Calculated properties

Task: estimate the r²SCAN+U, at the ground state's structure result for Ca$_{4}$LiB$_{3}$N$_{6}$ (Im$\bar{3}$m).
Answer: estimated E$_{C}$ − E_5d(Ce³⁺) 0.23 eV

Task: estimate the r²SCAN+rVV10 with HSE06 band edges result for a Br$_{Se}$ center in B1 lead(II) selenide (under the most favorable growth conditions for the defect) (remark: further charges may be stable).
Answer: E$_{form}$ at the VBM (q = +1) -0.47 eV and E$_{form}$ at the VBM (q = 0) 0.25 eV

Task: estimate the HSE result for intermetallic BaLa$_{2}$Pt (11$\bar{2}$0) (R$\bar{3}$m) (8.4-Å-thick slab) (remark: doubtful: it includes the strain energy of another functional's geometry).
Answer: surface energy σ 0.7 J m-2

Q: What does r²SCAN give for barium silver palladium oxide (Ba$_{3}$AgPdO$_{6}$) (R$\bar{3}$c)?
A: The mean atoms-in-molecules (AIM) basin volume for Ag is 18.4 Å³, the mean atoms-in-molecules (AIM) basin volume for Ba is 22.8 Å³, the mean atoms-in-molecules (AIM) basin volume for Pd is 10.5 Å³ and the mean atoms-in-molecules (AIM) basin volume for O is 13.1 Å³.

Q: What does r²SCAN give for intermetallic PrPdIn (P$\bar{6}$2m)?
A: The Eliashberg coupling constant λ is 1.11, the share of the total EPC constant due to the three lowest-frequency phonon branches is 23 %, the superconducting T$_{c}$ without 4f moments is 8.1 K, the anisotropic superconducting T$_{c}$ neglecting 4f magnetic moments is 8.8 K, the McMillan estimate of T$_{c}$ with the 4f electrons treated as non-magnetic is 8.0 K and the T$_{c}$ (Allen-Dynes, no 4f moments) is 8.5 K.

Task: estimate the r²SCAN with spin–orbit coupling result for electrons in the conduction band of magnesium tungsten nitride (Mg$_{3}$WN$_{4}$) (Pmn2$_{1}$).
Answer: absolute Seebeck coefficient S(T = 900 K) at doping level N = 1e+18 cm⁻³ -842 uV/K, absolute Seebeck coefficient S(T = 900 K) at doping level N = 1e+19 cm⁻³ -644 uV/K, absolute Seebeck coefficient S(T = 900 K) at doping level N = 1e+20 cm⁻³ -445 uV/K and absolute Seebeck coefficient S(T = 900 K) at doping level N = 1e+21 cm⁻³ -246 uV/K

Q: What does r²SCAN+rVV10 give for rubidium chromium sulfide (Rb$_{4}$CrS$_{4}$) (P4$_{2}$/nmc)?
A: The volume per atom is 32 A^3/atom.

Task: estimate the r²SCAN result for zirconium nitride (Zr$_{15}$N$_{16}$) (P$\bar{1}$).
Answer: enthalpy of formation -1.9 eV atom⁻¹